Computed values

r2SCAN + spin-orbit coupling run on NaAlP2O7 (P21/c) finished: bandgap (r2SCAN, SOC included) = 6.30 eV
r2SCAN + spin-orbit coupling run on CsK3S2 (P-4m2) finished: bandgap (r2SCAN, SOC included) = 2.39 eV
r2SCAN + spin-orbit coupling run on RbTl2InCl4 (P2/m) finished: bandgap (r2SCAN, SOC included) = 2.19 eV
r2SCAN + spin-orbit coupling run on AgPt2S4 (P2/m) finished: bandgap (r2SCAN, SOC included) = 0.48 eV
r2SCAN + spin-orbit coupling run on HgB2C8N8 (P-3m1) finished: bandgap (r2SCAN, SOC included) = 4.93 eV
r2SCAN + spin-orbit coupling run on Ca2MgO3 (P-3m1) finished: bandgap (r2SCAN, SOC included) = 4.59 eV
r2SCAN + spin-orbit coupling run on MgAs2S4 (C2/m) finished: bandgap (r2SCAN, SOC included) = 0.67 eV
r2SCAN + spin-orbit coupling run on C14H14CdCl2N2O (P-1) finished: bandgap (r2SCAN, SOC included) = 2.10 eV